Computed values

## Ba3Au2Bi2 in C2/m
r²SCAN+rVV10 results
abs. cross section per particle volume (small sphere in water, 400–700 nm): 14 μm²/μm³
abs. cross section per particle volume (small sphere in water, 700–1350 nm): 8.8 μm²/μm³

## Zn2Pt3O8 in R-3m, no. 166, temperature: 300
Boltzmann equation in PET-MAD, on a structure that the potential relaxed and DFT didn't results
directionally averaged lattice contribution to the thermal conductivity at 300 K (MLFF + BTE): 23.43 W/(m·K)
κ_ph at 300 K along the most thermally conductive direction, from the BTE using a machine learning potential (MLP): 31.78 W/(m·K)
LTC in the most thermally resistive direction at 300 K from the phonon Boltzmann equation with MLIP force constants: 6.75 W/(m·K)
ratio of maximum to minimum directional lattice thermal conductivity at 300 K from the Boltzmann transport equation with a machine learning interatomic potential: 4.71
mean phonon thermal conductivity κ_ph at 300 K for isotopically pure material (Boltzmann transport, machine-learned force field): 23.88 W/(m·K)
average phonon linewidth-to-frequency ratio at 300 K from the Boltzmann transport equation with a machine-learned interatomic potential: 1.19 %

## Mn3Cr5O16 in Cm, no. 8
r²SCAN+U results
average QTAIM charge of Mn: 1.99 e
average QTAIM charge of Cr: 2.05 e
average QTAIM charge of O: -1.02 e

## LiInP2Se6 in C2, no. 5
r²SCAN+rVV10 results
formation enthalpy: -0.53 eV per atom

## Sr2CaZn2 in P4/mbm
r2SCAN meta-GGA results
average QTAIM charge of Sr: 1.22 e
average QTAIM charge of Ca: 0.63 e
average QTAIM charge of Zn: -1.53 e

## ZrTi2NiSi4 in Pm, no. 6
vdW-DF results
density of electronic states g(E) within roughly 0.4 eV on either side of the Fermi level: 0.603 states/eV per atom

## CaTiSb2 in R-3m, no. 166
r2SCAN meta-GGA results
atomic volume: 26.4 Å3/atom

## KU2S6 in Immm
DFT (PBEsol) results
atomic volume: 22.2 Å3/atom

## CdSnS2 in P4/mmm, no. 123, neutral sulfur-on-tin antisite defect, 32-atom supercell, referenced to the pure elements
HSE06 hybrid DFT results
remark: doubtful: it includes the strain energy of another functional's geometry
defect formation energy: 2.68 eV

## B4NP2As in P3m1
GFN1-xTB (tight binding) results
bulk modulus: 190 GPa

## Sm3FeO6 in Cmc2_1, no. 36
r²SCAN+U results
Pugh ratio (K/G): 2.39
longitudinal speed of sound: 5.64 km s⁻¹
shear sound velocity: 2.92 km s⁻¹
average elastic wave velocity v_m: 3.27 km s⁻¹
Debye temperature: 401 K
minimum lattice thermal conductivity: 1.1 W/(m·K)

## Ti2Ru in I4/mmm, no. 139
r2SCAN meta-GGA results
absolute value of eQV_zz/h at the ruthenium nucleus: 5.12 MHz
frequency of the uppermost Ru NQR line: 1.54 MHz

## WMoO6 in Amm2, no. 38
r²SCAN with spin–orbit coupling results
n_i(900 K): 5.5e+15 cm^-3

## Cd4ZnSe5 in R3m, no. 160, selenium self-interstitial
r²SCAN+rVV10 with HSE06 band edges results
number of singly occupied orbitals in the +1 charge state: 1
number of singly occupied orbitals in the 0 charge state: 0.00

## TlGeSbI6 in P312
PET-OMat-S (machine-learned potential) results
lowest zone-centre optic mode frequency (negative when imaginary): 17.39 cm⁻¹

## lutetium arsenate in I4_1/a, no. 88
r2SCAN meta-GGA results
lowest zone-centre optic mode frequency (negative when imaginary): 120.4 cm⁻¹
one-third of the trace of the high-frequency dielectric tensor: 3.786
orientationally averaged refractive index in the long-wavelength limit: 1.946
refractive index difference n_e − n_o: -0.046